{"compound": "Zn₂InVO₆", "space_group": "C2/c", "method": "r2SCAN", "average volume per atom [Å³/atom]": 12}
{"compound": "ScCuGa", "space_group": "Pnma", "method": "PBEsol", "average volume per atom [Å³/atom]": 16}